DFT results

compound, space group, system, method, remark, result, measured
monoclinic HBiSe₂O₆, Cc, "ultrathin sheet, layer count 1", HSE06+D3, doubtful, surface electron affinity 1.82 eV, -
1T-zirconium disulphide, -, -, r2SCAN+rVV10 with HSE06 band edges, -, n type limit below conduction band -0.90 eV, -
tetragonal Mn₃Ni₁₂In, P4/mmm, -, r²SCAN, -, "electrons per atom (filled shells, In 5p) 2.6; band centre from the Fermi level (filled shells, In 5p) -4.13 eV", -
cubic Ba₂GaTaO₆, Fm3̄m, -, TASK, doubtful, mean electron mass 1.32 m_e, -
monoclinic C₂₀H₁₁NO₂, C2/c, -, r2SCAN+rVV10, -, "electrons per atom (filled shells, C 2p) 2.7; band centre from the valence band top (filled shells, C 2p) -5.22 eV; electrons per atom (filled shells, H 1s) 0.7; band centre from the valence band top (filled shells, H 1s) -6.02 eV; electrons per atom (filled shells, O 2p) 4.6; band centre from the valence band top (filled shells, O 2p) -3.27 eV", -
scheelite-type lanthanum orthoarsenate, -, temp. 600 K, r²SCAN, -, lattice thermal conductivity within one 100 nm grain (a) 3.0 W/(m K); lattice thermal conductivity within one 100 nm grain (b) 3.0 W/(m K); lattice thermal conductivity within one 100 nm grain (c) 2.3 W/(m K), -
hexagonal moly disilicide, -, arsenic atom occupying a silicon lattice site, HSE, further charges may be stable, transition level above valence band (+1/0) 0.54 eV; transition level below conduction band (+1/0) 0.00 eV, -
orthorhombic TiRuAgPt, Pmmm, -, r²SCAN, -, "density of states within about 0.2 eV of the Fermi level 0.852 states/eV per atom; mean Fermi velocity 2.916 10⁵ m/s; Drude plasma energy (mean over directions) 4.139 eV; resistivity times mean free path, ρλ (mean over directions) 10.85 10⁻¹⁶ Ω m²", -
Tc2O2F3, C2/c, -, HSE, -, calculated band gap 1.19 eV, -
In2Al2PAs3, P3m1, -, HSE, doubtful: it includes the strain energy of another functional's geometry, energy of formation -0.47 eV/atom, -
monoclinic Hf₂ZrS₆, C2/m, -, r2SCAN+rVV10, -, electron mass (along b) 0.37 m_e; electron mass (at 27° from the normal to the ab plane) 0.51 m_e; electron mass (at 5° from [10−1]) 0.88 m_e, -
trigonal FePdSb₂, P3̄m1, -, r2SCAN+rVV10, -, density 8.55 g/cm³; energy above competing phases 119 meV/atom; cohesive energy 3.89 eV/atom; states at Fermi level 0.57 per eV per atom, -
rhombohedral Ca₃Ni₆PtC₂, R3̄m, -, r²SCAN, -, absorption of a small sphere in water (400 to 700 nm) 19 μm²/μm³; absorption of a small sphere in water (700 to 1350 nm) 5.5 μm²/μm³, -
cristobalite-type boron arsenate, -, "boron antisite on the arsenic site, defect formation energy minimized over growth conditions", r2SCAN with HSE06 band edges, further charges may be stable, formation energy with Fermi level at valence band top (charge 0) 3.73 eV; formation energy with Fermi level at valence band top (charge -1) 6.37 eV; formation energy with Fermi level at valence band top (charge -2) 10.11 eV, -
tetragonal Sc₅Sb₄Te, I4/m, "(100) surface plane, ScSb-terminated, with ScSb and ScTe beneath", r2SCAN+rVV10, -, outer atoms move out from slab middle (Sc) -0.14 Å; outer atoms move out from slab middle (Sb) 0.16 Å, -
SrY2Si3O10, P-1, "Mg on Y's site, site 2i at 0.34 0.24 0.69, in the growth that favours it most", r2SCAN with HSE06 band edges, further charges may be stable, formation energy with Fermi level in mid gap -0.07 eV, -
monoclinic Sr₂CePuO₆, P2₁/c, -, r²SCAN, -, site moments (Ce) 0.06 μB; site moments (Pu) 3.52 μB, -
S impurity on the N site at the interface between HfN(111) and GaN(0001), -, areal density 2.85 × 10¹⁴ cm⁻², r²SCAN, the cell has a built-in field; a lone dopant may differ; an idealized interface; this method failed its lab check on Si and Ge, electron barrier 0.35 eV; hole barrier 2.00 eV, -
orthorhombic rhodium orthovanadate (RhVO₄), Pnc2, -, r²SCAN, -, bulk modulus 218 GPa, -
triclinic Bi₆Ti₃TeO₁₈, P1, "tin atom occupying a bismuth lattice site, 1a site at (0, 0, 0)", r2SCAN with HSE06 band edges, -, transition level above valence band (+1/-1) 2.12 eV; transition level below conduction band (+1/-1) 1.63 eV, -
P4/mmm BaNb7O9(001) on Fm-3m VN(100), -, -, r2SCAN+rVV10, -, work of separation 2.04 J/m²; shortest distance across 2.18 Å; contact potential -1.03 eV, -
cubic Pd₁₃S₃, Fd3̄m, -, r²SCAN, -, nearest neighbours (Pd–S) 2.22 Å, -
monoclinic ordered Hf₀.₅Ti₀.₅S₂, P2/m, -, r2SCAN+rVV10, -, mean on site force constant (Hf) 191 N/m; mean on site force constant (Ti) 132 N/m; mean on site force constant (S) 135 N/m, -
monoclinic C₂Br₂F₄, P2₁/c, -, r2SCAN+rVV10, -, distance to the next valence band 0.00 eV, -
trigonal MgZnSnF₆, P312, -, r²SCAN, -, mean electron mass 0.64 m_e, -
monoclinic SnSbSe₄, C2/m, -, r2SCAN+rVV10, -, states at Fermi level with spin-orbit coupling 0.33 per eV per atom, -
rhombohedral trimanganese tellurate (Mn₃TeO₆), R3, -, r2SCAN+U, -, density 5.52 g/cm³, "Mn3TeO6 (Mg3TeO6 type, R-3): density 5.19 g/cm³ (pycnometry)"
CaLaPdAu, Amm2, -, r²SCAN, -, "electrons per atom (filled shells, Au 5d) 9.7; band centre from the Fermi level (filled shells, Au 5d) -5.02 eV", -
orthorhombic Bi₂SbTe₄, Imma, -, r²SCAN, -, volume 35.4 Å³/atom, -
Hf2ZrN, Cmmm, -, r²SCAN, -, colour CIELAB (L*) 78; colour CIELAB (a*) 2; colour CIELAB (b*) 3; colour CIELAB (C*) 4, -
tetragonal YNi₂Ge₂, I4/mmm, dilute As dopant, r²SCAN, it replaces Ge; with a chemical potential of -0.95 eV for the replaced atom, heat of solution from its element -1.38 eV, -
monoclinic Ag₂HgGeTe₃S, Cm, hole carriers, r2SCAN + spin-orbit coupling, "The undoped crystal's own electrons and holes change the coefficient by 10 μV/K or more up to 10¹⁹ per cm³ at 600 K and up to 10²⁰ at 900 K, and the second set's often at heavier doping and lower temperature too. Those values, of which some even have their sign reversed, hang on the gap, and on giving electrons and holes the same relaxation time. r2SCAN usually makes a gap too narrow. HSE06 gives these bands a gap of 0.62 eV", "highest power factor over relaxation time (with a coefficient of at least 100 microvolt per K, 300 K) 6.2 ×10¹⁰ W/(m K² s)", -